Task: estimate the SOGGA result for Ta$_{3}$MoGa$_{2}$C$_{2}$ [P3m1].
Answer: unit cell volume 109.5 Å³ and number of atoms in the cell 8

Task: estimate the PET-MAD-S 1.6 (machine-learned potential) result for Zr$_{3}$Pt$_{2}$ [P-3m1] (remark: doubtful: it relaxed to a cell whose proportions differ from the given one's by over 8%).
Answer: unit cell volume 105.5 Å³ and number of formula units Z 1